formula & symmetry & case & theory & remark & result \\
\hline
C$_{14}$H$_{12}$Br$_2$O$_2$ & P$\bar{1}$, no. 2 & - & r2SCAN+rVV10 & - & formation enthalpy -0.16 eV per atom \\
IrCo$_2$Ni & I4/mmm, no. 139 & - & PET-OMat-S (machine-learned potential) & without LO-TO splitting & top zone-centre optical mode 238 cm⁻¹ \\
junction between β-Al$_{1.25}$In$_{0.25}$Ga$_{0.5}$O$_3$ and β-(Al$_x$Ga$_{1-x}$)$_2$O$_3$ (x = 0.25) (substrate: β-Al$_{0.5}$Ga$_{1.5}$O$_3$(010)) & - & - & a dielectric-dependent hybrid + spin-orbit coupling & - & conduction band offset E$_c$(β-Al$_{0.5}$Ga$_{1.5}$O$_3$) − E$_c$(β-Al$_{1.25}$In$_{0.25}$Ga$_{0.5}$O$_3$) -0.252 eV; calculated E$_g$(β-Al$_{1.25}$In$_{0.25}$Ga$_{0.5}$O$_3$) 6.022 eV; calculated E$_g$(β-Al$_{0.5}$Ga$_{1.5}$O$_3$) 5.583 eV \\
ZrSiO$_4$ (zirconium silicate) & I4$_1$/amd, no. 141 & point defect H$_{i}$ & r2SCAN meta-GGA & - & (+1/-1) charge transition level above the VBM 3.85 eV \\
PtBi$_4$ & C2/c, no. 15 & - & r2SCAN+rVV10 & - & unscreened Drude plasma energy 3.27 eV; lowest of the three principal unscreened plasma energies 2.92 eV; first (lowest) plasmon energy 13.94 eV; negative of the ratio of the real to the imaginary part of the permittivity at 633 nm 0.04; solar absorptance α$_s$ (opaque) 39 %; T$_{lum}$ (film thickness 10 nm) 18 % \\
PbCdIn2Br6 & P4mm & - & r2SCAN+rVV10 & - & calculated lowest direct energy gap with spin–orbit effects 2.51 eV \\
LaAlF$_6$ & R$\bar{3}$, no. 148 & - & r2SCAN meta-GGA & doubtful: the cell's symmetry or starting geometry may have kept it from a lower structure & mean atomic volume 17.7 Å^3/atom \\
BaSrGe & Pnma, no. 62 & electrons in the conduction band & HSE06 + spin-orbit coupling & - & Seebeck coefficient S at T = 900 K and doping concentration 1e+18 cm⁻³ -115 μV/K; Seebeck coefficient S at T = 900 K and doping concentration 1e+19 cm⁻³ -226 μV/K; Seebeck coefficient S at T = 900 K and doping concentration 1e+20 cm⁻³ -132 μV/K \\
LiNb8O10 & I41/amd & - & r2SCAN meta-GGA & - & occupation n_4d per Nb atom 3.4; centroid of the occupied Nb 4d PDOS (E$_F$ = 0) -3.16 eV; occupation n_2p per O atom 4.9; centroid of the occupied O 2p PDOS (E$_F$ = 0) -5.53 eV \\
GaP$_3$O$_9$ (gallium metaphosphate) & P2$_1$/c, no. 14 & - & r2SCAN shifted to the HSE06 gap & - & refractive index n for 589 nm light polarised at 51° to the c axis 1.52; refractive index for 589 nm light polarised parallel to the b-axis 1.52; refractive index for 589 nm light polarised at an angle of 35° to the a-axis 1.53 \\
Ac$_3$Al$_2$TiO$_9$ & C2/m, no. 12 & - & HSE06 hybrid DFT & - & calculated band-gap energy 2.24 eV \\
CsGdCdSe3 & Cmcm & at 300 K & r2SCAN+rVV10 & - & median mean free path Λ of thermal energy carriers 13 nm; median group velocity v$_g$ of the heat carriers 1.4 km s⁻¹; median lifetime of heat-carrying phonons 10 ps \\